Compound & Space group & Method & Result \\
\hline
orthorhombic PrCo2Al8 & Pbam & r²SCAN & volume of the conventional unit cell 709.3 Å³; number of formula units Z 4 \\
monoclinic CaSnCl4 & C2/m & r2SCAN+rVV10 & volume of the conventional unit cell 342.8 Å³; number of formula units Z 2 \\
monoclinic PdNiGe & P2_1/m & HSE06 & unit-cell volume 80.29 Å³; number of formula units Z 2 \\
Tl3MoBr5 & C2/m & r2SCAN+U & volume of the conventional unit cell 1307 Å³; number of atoms in the cell 36; volume per atom 36.31 Å³ \\
monoclinic ordered Ta0.5Nb0.5Mo & P2/m & PBEsol & volume of the conventional unit cell 65.29 Å³; number of atoms in the cell 4; volume per atom 16.32 Å³ \\
trigonal NiSiTeO6 & P312 & HSE06 & cell volume (Z = 1) 90.45 Å³; volume per atom 10.05 Å³ \\
trigonal Bi2Te & P-3m1 & r2SCAN+D4 & unit cell volume 100.6 Å³; number of atoms in the cell 3 \\
trigonal SrOs2O6 & P-31m & SOGGA11 & unit cell volume 136.0 Å³; number of formula units Z 1 \\